Computed values

orthorhombic Cl5 Cs2 F1 Pb2 (Amm2, #38)
functional: r2SCAN+rVV10
electron band mass: 0.44 mₑ

Na3PdIn3O8 (R-3m)
functional: r²SCAN
electron band mass: 1.00 mₑ

orthorhombic In1 Te3 Y1 Zn1 (Pnma, #62)
functional: r2SCAN+rVV10
electron band mass: 0.50 mₑ

orthorhombic Mg1 Rb2 Se2 (Ibam, #72)
functional: r2SCAN+rVV10
electron band mass: 0.28 mₑ

monoclinic Ag1 Li5 Se3 (C2/c, #15)
functional: r²SCAN
electron band mass: 0.28 mₑ

monoclinic C$_{6}$H$_{5}$AsO$_{3}$ (P2$_{1}$/m, #11), at 1 GPa
functional: vdW-DF3-opt1
electron band mass: 2.03 mₑ

monoclinic Ag5 F6 Tl1 (C2/m, #12)
functional: r²SCAN
electron band mass: 0.53 mₑ

tetragonal Au1 In5 Se8 (P$\bar{4}$2m, #111)
functional: r2SCAN+rVV10
electron band mass: 0.11 mₑ

InVO(PO4) (P-1)
functional: r2SCAN+U
electron band mass: 7.10 mₑ

Cd2VCl6 (R-3)
functional: r2SCAN+U+rVV10
electron band mass: 0.49 mₑ

Be2Mg2Se3Te (R3m)
functional: HSE
remark: doubtful
electron band mass: 0.37 mₑ

triclinic C$_{24}$H$_{18}$Cl$_{2}$N$_{2}$PdS$_{2}$ (P$\bar{1}$, #2)
functional: r2SCAN+rVV10
electron band mass: 9.40 mₑ

orthorhombic C$_{6}$H$_{11}$AuCl$_{2}$S$_{3}$ (P2$_{1}$2$_{1}$2$_{1}$, #19)
functional: BEEF-vdW
electron band mass: 2.71 mₑ

monoclinic C$_{11}$H$_{16}$O$_{2}$ (P2$_{1}$, #4)
functional: r2SCAN+rVV10
electron band mass: 9.60 mₑ

2H-lanthanum dibromide (P6$_{3}$/mmc, #194)
functional: r2SCAN+rVV10
electron band mass: 3.20 mₑ

trigonal Cd1 Pb5 S3 Te3 (P3m1, #156)
functional: r²SCAN
electron band mass: 0.28 mₑ

trigonal Mg1 O9 Pb3 Ta2 (P$\bar{3}$m1, #164)
functional: r²SCAN
electron band mass: 0.31 mₑ

tetragonal Cs1 F1 H2 Sr1 (P4/mmm, #123)
functional: GGA-PBEsol
electron band mass: 0.43 mₑ

tetragonal Ir1 K1 Na2 O4 (I$\bar{4}$, #82)
functional: r²SCAN
electron band mass: 1.30 mₑ

monoclinic Ga2S3 (Cc), +3.38% shear strain between [001] and [010]
functional: GGA-PBEsol
electron band mass: 0.22 mₑ

monoclinic F5 Rh1 Tl1 (C2/c, #15)
functional: r²SCAN
electron band mass: 35.00 mₑ

argyrodite-type Li$_{6}$PSe$_{5}$Cl
functional: LDA
electron band mass: 0.28 mₑ

trigonal Bi1 Ca1 F6 Li1 (P$\bar{3}$1c, #163)
functional: r²SCAN
electron band mass: 1.10 mₑ

monoclinic Bi3 O7 Os1 (P2$_{1}$, #4)
functional: r²SCAN
electron band mass: 1.10 mₑ